With DFT (PBEsol), we obtain for Nb2O5 (space group C2/m) (+2% uniaxial strain along [001]) a static k value of 29.0. Experimentally, unstrained Nb2O5 (amorphous) has a static permittivity of 40.

Calculations on K4Na2TeO6 (space group P21/c) with r2SCAN meta-GGA yield a static k value of 9.2.

With r²SCAN+rVV10, we obtain for InSbTe3 (space group R3m) a static k value of 71.5.

Calculations on RaO2 (space group C2/m) with DFT (PBEsol) yield a static k value of 14.8.

With r2SCAN meta-GGA, we obtain for Rb3YBr6 (space group R-3) (fixed Rb3ScBr6 cell) a static k value of 6.0.

Calculations on Ba2GeAs2 (space group P21/c) with r²SCAN and r²SCAN+rVV10 yield a static k value of 16.8.

With r2SCAN meta-GGA, we obtain for AgScHfS4 (space group Imma) a static k value of 20.4.

With r²SCAN and r²SCAN+rVV10, we obtain for GaSe2 (space group P-1) a static k value of 9.4.

Calculations on NaPTeO5 (space group P-1) with r2SCAN meta-GGA yield a static k value of 11.7.

With r2SCAN meta-GGA, we obtain for Li2BaSiO4 (space group P63cm) a static k value of 12.3.

With r2SCAN meta-GGA, we obtain for K3La(AsO4)2 (space group P21) a static k value of 10.7.

Calculations on B4NAs2Sb (space group I-42m) (at 0.5 GPa) with r2SCAN meta-GGA yield a static k value of 11.4.

Calculations on beta-Ca3Al2N4 with r2SCAN meta-GGA yield a static k value of 16.8.

Calculations on YGaCO (space group R-3m) with DFT (PBEsol) yield a static k value of 20.4.

Calculations on β-K2CO3 (space group C2/c) with r2SCAN meta-GGA yield a static k value of 6.7. In the lab, K2CO3 (phase not stated) shows a static permittivity of 4.96 (291 K, at 0.2 MHz).

With r2SCAN meta-GGA, we obtain for Ba4Y3LuO10 (space group Cm) (under biaxial strain of -1% in the (010) plane) a static k value of 16.5.